Calculations on BaIn2O4 in P21/c, monoclinic with r²SCAN yield a unit cell volume (56 atoms) of 829.4 Å³ and a volume per atom of 14.81 Å³. With r2SCAN+rVV10, we obtain for Co4Pd3Ni3 in P3m1 a unit-cell volume (Z = 1) of 120.2 Å³. Calculations on rhombohedral GeSb2Te4 with LDA yield a volume of the unit cell (hexagonal axes, Z = 3) of 614.4 Å³ and a volume per atom of 29.26 Å³. Calculations on SnTe2 in Fdd2 with r²SCAN yield a unit cell volume (72 atoms) of 3179 Å³ and a volume per atom of 44.15 Å³. With PET-OMAD-S (machine-learned potential), we obtain for wurtzite BeS a unit cell volume of 56.80 Å³ and a number of formula units Z of 2. With r²SCAN, we obtain for KIBr2 in P63/mmc, hexagonal a unit cell volume of 389.1 Å³ and a number of atoms in the cell of 8. Calculations on TiSi17N24 in Pm, monoclinic with r²SCAN yield a volume of the unit cell of 443.9 Å³ and a number of atoms in the cell of 42. Calculations on MgPdO3 in R-3, rhombohedral with MACE-MPA-0 (machine-learned potential) yield a conventional cell volume (hexagonal axes, 30 atoms) of 328.3 Å³. Calculations on Cu2GeTe2Se in Imm2, orthorhombic with r2SCAN+rVV10 yield a conventional cell volume (12 atoms) of 295.6 Å³ and a volume per atom of 24.63 Å³. With LDA, we obtain for WTaC2 in P4/mmm, tetragonal a unit-cell volume of 41.68 Å³ and a number of formula units Z of 1. Calculations on Rb2TeO3 in C2/m, monoclinic with HSE yield a volume of the conventional unit cell of 577.9 Å³ and a number of atoms in the cell of 24. With GGA-PBEsol, we obtain for Be4ZnSe5 in I-4m2, tetragonal a conventional cell volume (20 atoms) of 358.1 Å³. With GGA-PBE, we obtain for Y4PS3 in Pm-3m, cubic a unit-cell volume (Z = 1) of 172.0 Å³. With PET-OMAD-S (machine-learned potential), we obtain for Pt6SiGe2 in P-6, hexagonal a volume of the unit cell of 134.3 Å³, a number of formula units Z of 1 and a volume per atom of 14.92 Å³. With GGA-PBEsol, we obtain for TaNb2W3 in Amm2, orthorhombic a unit cell volume (Z = 2) of 197.7 Å³. Calculations on CdZnAlIn3O8 in R3m with HSE yield a unit cell volume (hexagonal axes) of 522.5 Å³ and a number of atoms in the cell of 42.